Calculations on In2Al2NP3 in Amm2 with PET-OMAD-S (machine-learned potential) yield a volume of the conventional unit cell (Z = 2) of 318.3 Å³.